V<sub>2</sub>Si<sub>4</sub>O<sub>11</sub> (P-1)
functional: r2SCAN+U
mass loss as O<sub>2</sub> in the first decomposition step: 4.1 %